RbTbZnTe3 (Cmcm) / r²SCAN+rVV10 and r²SCAN / hole polaron coupling constant (Froehlich alpha) 1.57 / polaron binding energy for holes 27 meV / polaron mass for holes 0.57 m_0 / ⟨ħω_LO⟩ 17 meV
beta-K2SO4-type Tl2SeO4 / r2SCAN meta-GGA / hole polaron coupling constant (Froehlich alpha) 7.80 / ⟨ħω_LO⟩ 23 meV